formula; space group; case; functional; remark; result
V3Ge(110)/CaH2(100) interface; -; -; r²SCAN+rVV10; -; "shortest interatomic distance across the interface 1.79 Å; interface dipole potential 1.07 eV"
Ga2IrSc; P21/m, monoclinic; (001)-oriented surface, film 14.4 angstroms in thickness; DFT (r2SCAN); -; surface energy per unit area 1.27 J m⁻²
M-type GdTaO4; C2/c; -; r²SCAN0; -; "computed max. energy gap near E_F 6.577 eV; computed energy separation between the highest filled and lowest empty states 6.577 eV; maximum local spin moment 6.807 Bohr magnetons"
Li3MgPt4Te4; P-43m, cubic; -; r²SCAN+rVV10, from the optical spectrum; -; intraband plasma frequency 4.96 eV
CoGa2Ru; P4/mmm, tetragonal; -; DFT (r2SCAN); -; average volume per atom 12.7 Å^3/atom
As2CsK3O5; Cm, monoclinic; -; DFT (r2SCAN); -; "average Bader charge of Cs 0.82 e; average Bader charge of K 0.85 e; average Bader charge of As 1.60 e; average Bader charge of O -1.32 e"
Pd4AuNiSn4; Pm; -; DFT (r2SCAN); -; "crystal density 10.28 g/cm³; mean nearest-neighbour (NN) spacing 2.648 Å; unit-cell edge length a 5.475 Å; unit-cell parameter b 4.344 Å; c-axis length 7.871 Å; conventional unit-cell parameter β 93.64 deg"
TiNi2Al3; P4/mmm; -; PET-OMat-S (machine-learned potential); -; average volume per atom 13.4 Å^3/atom
Cd2YSnN; P4/mmm; -; DFT (r2SCAN); -; bulk modulus B 86 GPa
AsP2Y3; I4/mmm, tetragonal; -; DFT (r2SCAN); -; "shortest Y–P bond length 2.83 Å; shortest Y–As bond length 2.87 Å"
Rb2Cr3MoF12; C2/m; -; r²SCAN+U; -; "Cr 3d projected DOS at the Fermi level (states/eV per Cr atom) 0.24; Mo 4d projected DOS at the Fermi level (states/eV per Mo atom) 0.017; F 2p projected DOS at the Fermi level (states/eV per F atom) 0.013"
C22H24Se4; P-1, triclinic; -; HSE06+D3(BJ); -; formation energy per atom -0.01 eV/atom
AuBi2Se2; P21/m, monoclinic; -; r²SCAN+rVV10; -; ρλ along the worst axis 158 ×10⁻¹⁶ Ω m²
Al3Cu2; P-3m1, trigonal; -; DFT (r2SCAN); -; average volume per atom 14.5 Å^3/atom
AlCuPtZr; F-43m, cubic; (110)-oriented surface, film 8.9 angstroms in thickness; DFT (r2SCAN); -; surface energy per unit area 1.72 J m⁻²
Fe2NbTa; P4/mmm, tetragonal; -; DFT (r2SCAN); -; "intraband plasma frequency 5.22 eV; root-mean-square Fermi velocity 4.72 ×10⁵ m/s; resistivity–mean free path product (ρλ) 9.04 ×10⁻¹⁶ Ω m²; lowest plasma frequency ω_p 5.16 eV; largest principal plasma frequency 5.34 eV; ρλ along the most favorable axis 8.94 ×10⁻¹⁶ Ω m²"
AgCl5Fe; C2/c, monoclinic; -; r²SCAN+rVV10; -; "maximum atomic magnetic moment μ_max 3.72 Bohr magnetons; μ_0M_s 0.00 T; energy gain of the FM state over the most stable alternative spin configuration -36 meV per magnetic atom"
scandium sesquitelluride (Sc2Te3); P21/m, monoclinic; mobile holes (h⁺); r²SCAN + spin-orbit coupling; The undoped crystal's own electrons and holes change the coefficient by 10 μV/K or more up to 10¹⁸ per cm³ at 300 K, up to 10¹⁹ at 600 K and up to 10²⁰ at 900 K, and the second set's often at heavier doping and lower temperature too. Those values hang on the gap, and on giving electrons and holes the same relaxation time. r2SCAN usually makes a gap too narrow. HSE06 gives these bands a gap of 0.56 eV; "Seebeck coefficient at 900 K and a carrier concentration of 1e+18 cm⁻³ 52 μV K⁻¹; Seebeck coefficient at 900 K and a carrier concentration of 1e+19 cm⁻³ 82 μV K⁻¹; Seebeck coefficient at 900 K and a carrier concentration of 1e+20 cm⁻³ 158 μV K⁻¹; Seebeck coefficient at 900 K and a carrier concentration of 1e+21 cm⁻³ 51 μV K⁻¹"
CuSSb; Pmn21, orthorhombic; 121Sb nuclear gamma resonance (NGR) spectrum; DFT (r2SCAN); -; "isomer shift at Sb nuclei (InSb standard) -3.34 mm/s; eQV_zz(Sb) -8.48 mm/s; V_zz at the Sb nucleus 19.3 ×10²¹ V/m²; asymmetry parameter η of the Sb EFG tensor 0.40"
La40O60 glass (at.%); -; silver at an interstitial site (Ag_{i}), site-averaged; hybrid DFT (HSE06); "this method failed its lab check; a learned potential made the glass"; "(3+/2+) defect level above the top of the valence band 1.42 eV; (3+/2+) defect level below the bottom of the conduction band 3.33 eV; (2+/+) defect level above the top of the valence band 0.86 eV; (2+/+) defect level below the bottom of the conduction band 3.89 eV; (+/0) defect level above the top of the valence band 3.24 eV; donor ionization energy (+/0) 1.51 eV"
Ag4Bi2O5; Pnna, orthorhombic; T/K = 300; DFT (r2SCAN); -; "median heat-carrier MFP 8.4 nm; median v_g of heat-carrying phonons 1.4 km/s; median lifetime of heat-carrying phonons 5.8 ps"
Ba4GeSiS8; Pmc21; -; r²SCAN+rVV10; -; "C11 83.2 GPa; C12 19.1 GPa; C13 29.0 GPa; C22 50.7 GPa; C23 32.3 GPa; C33 80.6 GPa"
α-LaS2; P21/c; electrons; HSE06 + spin-orbit coupling; -; "Seebeck coefficient at 600 K and a carrier concentration of 1e+18 cm⁻³ -466 μV K⁻¹; Seebeck coefficient at 600 K and a carrier concentration of 1e+19 cm⁻³ -271 μV K⁻¹; Seebeck coefficient at 600 K and a carrier concentration of 1e+20 cm⁻³ -104 μV K⁻¹"
AlxGa1−xN (x = 0.1875)/In0.125Al0.125Ga0.75N heterojunction, (0001) orientation, at the in-plane lattice constant of Al0.1875Ga0.8125N; -; -; HSE06 + spin-orbit coupling; this method failed a lab check: barrier for holes; valence band offset ΔE_v (positive if lower in In0.125Al0.125Ga0.75N) -0.241 eV
P12Ru4Th; Im-3, cubic; -; DFT (r2SCAN); -; "Th-projected mean phonon frequency 70 cm^-1; Ru-projected mean phonon frequency 227 cm^-1; P-projected mean phonon frequency 334 cm^-1"
Ba3Ag2Si2; C2/m; -; DFT (r2SCAN); -; "intraband plasma frequency 2.35 eV; root-mean-square Fermi velocity 3.14 ×10⁵ m/s; resistivity–mean free path product (ρλ) 30.3 ×10⁻¹⁶ Ω m²; lowest plasma frequency ω_p 1.20 eV; largest principal plasma frequency 2.81 eV; ρλ along the most favorable axis 22.4 ×10⁻¹⁶ Ω m²"
Mg2InN; P63/mmc; (0001) surface, ending in In over Mg; DFT (r2SCAN); -; E_vac − E_F 4.26 eV
GeSSb4Te6; P-3m1, trigonal; -; r²SCAN+rVV10; -; "ω_max 227 cm^-1; highest LO phonon frequency at Γ 227 cm^-1; first moment of the normalized phonon density of states 97 cm^-1; Debye temperature from the first moment of the phonon density of states 186 K; maximum phonon gap 0 cm^-1; zero-point energy (ZPE) 18.1 meV atom⁻¹"
LuScO2S; P4mm; -; DFT (PBEsol); -; "polycrystalline shear modulus in the Voigt-Reuss-Hill approximation 33.33 GPa; polycrystalline Young's modulus (Hill) 90.66 GPa; elastic constant C11 199.0 GPa; elastic constant C12 64.90 GPa; elastic constant C13 70.01 GPa"
LaPdSc; P4/nmm, tetragonal; -; DFT (r2SCAN); -; "reflectance dip wavelength 470 nm; R_min at the reflectivity dip 41 %"
SiSe2; I-42d; Si on Se's site; r²SCAN+rVV10 with HSE06 band edges; -; "(−/2−) defect level above the top of the valence band 2.95 eV; (−/2−) defect level below the bottom of the conduction band 0.32 eV"
C4H3CuI2N2; P212121, orthorhombic; -; r²SCAN+rVV10 shifted to the HSE06 gap; -; "computed onset energy in excess of the band gap E_g 0.39 eV; photon energy hν at the 10 per micron onset of direct absorption 3.43 eV; direct-transition absorption coefficient α(589 nm) 0.00 per μm; ideal solar cell efficiency for a 0.5 μm thick absorber with direct absorption only 10.2 %"